First-principles data

Within r2SCAN+rVV10, Cs2TeS (Pnma) is found to have an electrons per atom (filled shells, S 3p) of 5.0 and a band centre from the valence band top (filled shells, S 3p) of -1.74 eV.
Hole transport in apatite-type Ba<sub>2</sub>La<sub>3</sub>Si<sub>3</sub>O<sub>12</sub>F was studied in r2SCAN+SOC (remark: The holes are so heavy that they may hop rather than move in bands, which the calculation assumes), where its highest power factor over relaxation time (900 K) equals 9.0 ×10¹⁰ W/(m K² s).
Within DFT (r2SCAN), ordered In<sub>0.2</sub>Al<sub>0.8</sub>N (Imm2, no. 44) is found to have a lowest optical phonon at the zone centre (negative if imaginary) of 127.9 cm⁻¹, a mean lattice thermal conductivity at 300 K of 83.53 W/(m K) and a mean lattice thermal conductivity at 300 K with a single isotope of each element of 83.83 W/(m K).
Within DFT (r2SCAN), Sr<sub>4</sub>CaMg<sub>2</sub> (R-3m, no. 166) is found to have an energy of formation of 0.03 eV/atom.
orthorhombic magnesium silicon nitride (+1.5% biaxial strain parallel to (100)) was studied in DFT (r2SCAN), where its energy relative to the unstrained cell equals 5.432 meV/atom and its mean in-plane stress, positive in tension equals 5.401 GPa.
Sr3TiNb4O15 (Pc) was studied in r2SCAN+rVV10, where its shear modulus equals 63 GPa and its Young's modulus equals 163 GPa.
CaRh<sub>2</sub>PdB (P4/mmm, no. 123) was studied in DFT (r2SCAN), where its states at the Fermi level equals 0.67 per eV per atom.
BiScO<sub>4</sub> (Cmmm, no. 65) was studied in DFT (r2SCAN), where its net moment equals 0.00 μB/atom.
Within MACE-MPA-0 (machine-learned potential), BaZrTiO5 (C2/c) is found to have a bulk modulus of 96 GPa.
Within r2SCAN+rVV10, Cs<sub>2</sub>MnS<sub>2</sub> (Ibam, no. 72) is found to have a net moment of 0.00 μB/atom.
pyrochlore Tm<sub>2</sub>Ru<sub>2</sub>O<sub>7</sub> was studied in DFT (r2SCAN), where its volume equals 11.5 Å³/atom.
SnCdSTe (Pmmn, no. 59) was studied in DFT (PBEsol), where its volume equals 25.3 Å³/atom.